Calculated properties

Formula & Symmetry & Theory & Im ε_inter at ħω = 0.5 eV & Im ε_inter at ħω = 0.75 eV & Im ε_inter at ħω = 1 eV & Im ε_inter at ħω = 1.25 eV & Im ε_inter at ħω = 1.5 eV & Im ε_inter at ħω = 2 eV \\
\hline
CaNiRuGe2 & I-4m2 & r2SCAN & 31 & 24 & 20 & 23 & 23 & 14 \\
Pd6Pt2Ge & P-1 & r2SCAN & 157 & 83 & 53 & 38 & 29 & 21 \\